Computed values

compound & space group & method & result \\
\hline
Pt$_3$Co$_2$Ni & No. 65 & PET-OMat-S (machine-learned potential) & unit-cell volume 160.9 Å³; number of formula units Z 2 \\
CaGe$_2$P$_2$ & No. 12 & rev-vdW-DF2 & unit cell volume 208.1 Å³; number of formula units Z 2; volume per atom 20.81 Å³ \\
silver bismuth selenide (AgBiSe$_2$) & No. 123 & PET-OMat-S (machine-learned potential) & unit cell volume 101.9 Å³; number of formula units Z 1 \\
BiSbSeS$_2$ & No. 160 & r2SCAN+rVV10 & volume of the conventional unit cell (hexagonal axes, Z = 3) 393.6 Å³ \\
Sn$_2$ZrHfO$_6$ & No. 25 & DFT-r2SCAN & unit cell volume 142.3 Å³; number of atoms in the cell 10; volume per atom 14.23 Å³ \\
rubidium fluoride (RbF) & No. 221 & DFT-PBE & unit-cell volume (Z = 1) 41.23 Å³ \\
Ga$_4$AsN$_3$ & No. 215 & DFT-PBEsol & conventional cell volume (Z = 1) 110.5 Å³ \\
Ca$_4$Po$_3$Te & No. 221 & DFT-r2SCAN & volume of the unit cell (Z = 1) 275.3 Å³; volume per atom 34.41 Å³ \\
stibnite antimony(III) sulfide & - & vdW-DF-cx & conventional cell volume 474.0 Å³; number of atoms in the cell 20 \\
ordered MoS$_{1.5}$Se$_{0.5}$ & No. 187 & MACE-MPA-0+D3(BJ) (machine-learned potential) & unit cell volume 220.2 Å³; number of atoms in the cell 12; volume per atom 18.35 Å³ \\
Ho$_3$NiGe$_2$ & No. 62 & DFT-r2SCAN & unit cell volume 520.8 Å³; number of formula units Z 4; volume per atom 21.70 Å³ \\
MgAgPtZn & No. 216 & rMS-RPBEl & cell volume V (Z = 4) 250.7 Å³ \\
La$_5$CuTi$_2$O$_7$S$_5$ & No. 62 & DFT-r2SCAN & conventional cell volume (80 atoms) 1403 Å³; volume per atom 17.54 Å³ \\
Nb2Ni2Pt & P4/mbm & DFT-r2SCAN & unit cell volume 143.6 Å³; number of formula units Z 2; volume per atom 14.36 Å³ \\
KTlAg2Cl6 & R3 & r2SCAN+rVV10 & conventional cell volume (hexagonal axes, 30 atoms) 784.5 Å³ \\
cuprostibite (dicopper antimonide) & - & rVV10 & unit cell volume (Z = 2) 102.7 Å³ \\